{"compound": "Ga4AlPAs4", "space_group": "R3m", "method": "PBEsol", "remark": "without LO-TO splitting", "highest zone-center phonon frequency [cm-1]": 429}
{"compound": "Cd4Te5Zn", "space_group": "R3m", "method": "MACE-MPA-0+D3(BJ) (machine-learned potential)", "remark": "without LO-TO splitting", "highest zone-center phonon frequency [cm-1]": 177}
{"compound": "As3ClO6Pb2", "space_group": "Pnma", "method": "r2SCAN+rVV10", "remark": "without LO-TO splitting", "highest zone-center phonon frequency [cm-1]": 788}
{"compound": "Al3BaMg", "space_group": "I-4m2", "method": "SevenNet-0 (machine-learned potential)", "remark": "without LO-TO splitting", "highest zone-center phonon frequency [cm-1]": 268}
{"compound": "HgLi2Se2SiTe2", "space_group": "Fmm2", "system": "[010]–[100] shear strain: +2.4%", "method": "PBEsol", "remark": "without LO-TO splitting", "highest zone-center phonon frequency [cm-1]": 401}
{"compound": "Hf2S", "space_group": "P6_3/mmc", "method": "r²SCAN", "remark": "without LO-TO splitting", "highest zone-center phonon frequency [cm-1]": 317}
{"compound": "AgGa2LaZn", "space_group": "I-4m2", "method": "PET-OMat-S (machine-learned potential)", "remark": "without LO-TO splitting", "highest zone-center phonon frequency [cm-1]": 209}
{"compound": "NbNi2", "space_group": "P6/mmm", "system": "on the lattice of MoNi2", "method": "r²SCAN", "remark": "without LO-TO splitting", "highest zone-center phonon frequency [cm-1]": 301}
{"compound": "GeIn2Ni3", "space_group": "P6/mmm", "system": "(11-20)-plane biaxial strain: -1.6%", "method": "HSE06", "remark": "without LO-TO splitting", "highest zone-center phonon frequency [cm-1]": 313}
{"compound": "Cd2P4SiSn", "space_group": "I-4", "method": "r²SCAN", "remark": "without LO-TO splitting", "highest zone-center phonon frequency [cm-1]": 455}
{"compound": "olivine-type GeLiO4Sc", "method": "r²SCAN", "remark": "without LO-TO splitting", "highest zone-center phonon frequency [cm-1]": 853}
{"compound": "CMgScY2", "space_group": "P4/mmm", "method": "PET-MAD-S 1.6 (machine-learned potential)", "remark": "without LO-TO splitting", "highest zone-center phonon frequency [cm-1]": 412}
{"compound": "GaIn3S2Se2", "space_group": "R3m", "method": "PET-OMat-S+D3(BJ) (machine-learned potential)", "remark": "without LO-TO splitting", "highest zone-center phonon frequency [cm-1]": 285}
{"compound": "Ag2Cl4Pd", "space_group": "Cmce", "method": "r²SCAN", "remark": "has imaginary modes; without LO-TO splitting", "highest zone-center phonon frequency [cm-1]": 319}
{"compound": "HgZn4Te5", "space_group": "I-4m2", "method": "SevenNet-0 (machine-learned potential)", "remark": "without LO-TO splitting", "highest zone-center phonon frequency [cm-1]": 170}
{"compound": "FeB-type TiSi", "space_group": "Pnma", "method": "r²SCAN", "remark": "without LO-TO splitting", "highest zone-center phonon frequency [cm-1]": 465}